Calculations on Ti2NbGaH (P4/mmm) with r2SCAN yield a cell volume (5 atoms) of 67.40 Å³. With r2SCAN+rVV10, we obtain for NbO$_{10}$P$_{2}$V (P4/n, #85) a cell volume V (Z = 2) of 316.4 Å³. Calculations on ordered Zr$_{0.5}$Ti$_{0.5}$As (P6$_{3}$mc, #186) with r2SCAN+D3(BJ) yield a volume of the conventional unit cell (8 atoms) of 148.4 Å³. Calculations on SrO (P63/mmc) with r2SCAN yield a volume of the unit cell of 68.07 Å³ and a number of atoms in the cell of 4. Calculations on β-sodium thiophosphate with PBEsol yield a cell volume V (16 atoms) of 331.0 Å³. Calculations on Ag$_{2}$AlBa (R$\bar{3}$m, #166) with r2SCAN yield a volume of the conventional unit cell (hexagonal axes, 12 atoms) of 322.8 Å³ and a volume per atom of 26.90 Å³. Calculations on CCaSc$_{2}$Sn (P4/mmm, #123) with r2SCAN yield a unit-cell volume of 102.3 Å³ and a number of atoms in the cell of 5. With r2SCAN, we obtain for BiCdNa$_{2}$ (Fm$\bar{3}$m, #225) a volume of the unit cell (Z = 4) of 421.1 Å³.